Within r2SCAN+rVV10 with HSE06 band edges, Hg vacancy in MgHgSe2 (Cm) (site 2a at 0.75 0 0.24, in the growth that favours it most) is found to have an E_form at the VBM (q = +4) of 1.60 eV, an E_form at the VBM (q = +3) of 1.18 eV, an E_form at the VBM (q = +2) of 1.06 eV, an E_form at the VBM (q = +1) of 2.14 eV, an E_form at the VBM (q = 0) of 2.03 eV and an E_form at the VBM (q = -1) of 2.33 eV.